Sr2Mn2O4Te [Pnma] by r²SCAN -> elastic constant (C11) 121 GPa, elastic constant (C12) 36.7 GPa, elastic constant (C13) 55.9 GPa, elastic constant (C22) 142 GPa, elastic constant (C23) 40.0 GPa, elastic constant (C33) 119 GPa